Simulation summary

Crystal & Method & Remark & Theoretical electronic gap not counting tail states [eV] \\
\hline
a-Te78Ge13Ga9 & r²SCAN+D3 & a learned potential made the glass & 0.969 \\
a-Ge36Se25.3Te20.7Sb18 & hybrid DFT (HSE06) & a learned potential made the glass & 1.421 \\
amorphous As34Se66 & hybrid DFT (HSE06) & a learned potential made the glass & 2.209 \\
a-Ge32As28Se24.8Te15.2 & r²SCAN+D3 & a learned potential made the glass & 1.273 \\